compound	symmetry	method	remark	result
manganese monogermanide	P6/mmm	hybrid DFT (HSE06)	doubtful	lowest optical phonon frequency at Γ (imaginary shown as negative) 78.69 cm⁻¹
Cs2B6H6	Fm-3m	r2SCAN with spin–orbit coupling	-	Δ_SO 0.10 eV; valence-band spin-splitting energy 0.00 meV; valence-band spin-splitting coefficient α 0.00 eV Å; CB spin splitting 0.00 meV; linear spin-splitting coefficient of the conduction band 0.00 eV Å
BiScS2	P1	r2SCAN+rVV10 shifted to the HSE06 gap	-	n(589 nm) nearly ⊥ bc 3.57; n(589 nm) at 3° from the b axis 3.68; n(589 nm) at 4° from c 3.89
ordered BeS0.5Se0.5	I-42d	PET-OMAD-S (machine-learned potential)	-	elastic stiffness constant C44 71.94 GPa; polycrystalline Poisson's ratio ν (Hill average) 0.223; v_L (polycrystal) 6.792 km s⁻¹; transverse wave speed c_T in a polycrystalline solid 4.054 km s⁻¹; Debye temperature from elastic wave velocities 536.1 K